formula & space group & functional & formation energy [eV per atom] \\
\hline
C18H10Br2N2O2S & C2/c, monoclinic & r2SCAN+rVV10 & -0.02 \\
CsBeMnSe3 & Cmcm, orthorhombic & r2SCAN+rVV10 & -1.04 \\
Ba3Bi2 & P-3m1, trigonal & r2SCAN+rVV10 & -1.16 \\
Ba2CaPd3O6 & Fmmm & r2SCAN & -1.89 \\